Task: estimate the r²SCAN+rVV10 result for the 151Eu Mössbauer spectrum of Lu$_2$EuSe$_4$ (Pnma).
Answer: Eu Mössbauer shift δ (w.r.t. EuF$_3$) -12.8 mm/s, nuclear quadrupole coupling constant of europium 1.83 mm/s, EFG tensor eigenvalue V$_{zz}$ for Eu 1.46 ×10²¹ V/m² and asymmetry parameter of the electric field gradient at Eu 0.75